Crystal & Space group & Functional & sum of the 0 K compliance matrix elements S$_{11}$ and S$_{12}$ [1/TPa] & 0 K compliance matrix element S$_{13}$ [1/TPa] & 0 K compliance matrix element S$_{33}$ [1/TPa] \\
\hline
scheelite-type BaMoO4 & I41/a & DFT-r2SCAN & 9.55 & -4.95 & 16.9 \\
3R-GaSe & - & r2SCAN+rVV10 & 8.04 & -2.58 & 33.7 \\
Sr$_6$GaN$_5$ & #193 & DFT-r2SCAN & 6.31 & -1.34 & 8.12 \\
FeCo$_3$ & #123 & DFT-r2SCAN & 3.55 & -1.90 & 5.51 \\
MgZnS2 & P-4m2 & DFT-r2SCAN & 13.6 & -8.46 & 21.6 \\